Calculated properties

DFT-HSE06 predicts that tetragonal barium peroxide has an electronic permittivity of 3.21, a refractive index of 1.79, a birefringence of 0.081, a reflectance below the gap of 0.081 and an electronic polarisability of 5.05 Å³ per formula unit. In experiments on it, the refractive index is 1.775 (at 589 nm, middle principal value). DFT-HSE06 gives Ge2SeS3 (#8) an electronic permittivity of 4.57, a refractive index of 2.14, a birefringence of 0.508, a reflectance below the gap of 0.131 and an electronic polarisability of 20.8 Å³ per formula unit.